Computed values

compound & symmetry & functional & remark & bulk over shear modulus & longitudinal sound speed [km/s] & transverse sound speed [km/s] & mean sound speed [km/s] & Debye temperature [K] & minimum lattice thermal conductivity [W/(m K)] \\
\hline
ScAu4Zn3 & P4/mmm & r2SCAN & metallic, and in good metals electrons carry most of the heat & 4.64 & 3.52 & 1.44 & 1.63 & 191 & 0.55 \\
SrPd3Si2 & Imma & r2SCAN & metallic, and in good metals electrons carry most of the heat & 2.43 & 5.09 & 2.62 & 2.94 & 337 & 0.85 \\
Ca2Pd5Bi & I4mm & r2SCAN & metallic, and in good metals electrons carry most of the heat & 4.51 & 3.39 & 1.40 & 1.59 & 177 & 0.49 \\
Ca2CuF6 & Cmce & r2SCAN & - & 2.11 & 6.16 & 3.32 & 3.71 & 471 & 1.3 \\
NiCu2Zn & Pmm2 & r2SCAN & metallic, and in good metals electrons carry most of the heat & 2.57 & 5.27 & 2.67 & 2.99 & 394 & 1.2 \\
A15 Ti3Hg & Pm-3n & r2SCAN & metallic, and in good metals electrons carry most of the heat & 1.59 & 5.22 & 3.05 & 3.39 & 390 & 0.94 \\
Ca2Ag3Zn4In & P-4m2 & r2SCAN & metallic, and in good metals electrons carry most of the heat & 7.42 & 3.43 & 1.16 & 1.32 & 143 & 0.42 \\
MgCoF4 & I41md & r2SCAN+U & - & 2.55 & 6.54 & 3.32 & 3.72 & 494 & 1.5 \\
BaAgIn2Sn & I4mm & r2SCAN & metallic, and in good metals electrons carry most of the heat & 2.00 & 3.34 & 1.83 & 2.04 & 199 & 0.42 \\
SrPtZn & Pnma & r2SCAN & metallic, and in good metals electrons carry most of the heat & 2.43 & 3.57 & 1.84 & 2.06 & 220 & 0.52 \\
Na2Li(NH2)3 & P42/m & r2SCAN & - & 1.71 & 5.62 & 3.23 & 3.58 & 519 & 1.6 \\
Sc4PdAu3 & Pmmm & r2SCAN & metallic, and in good metals electrons carry most of the heat & 2.99 & 4.21 & 2.03 & 2.28 & 254 & 0.65 \\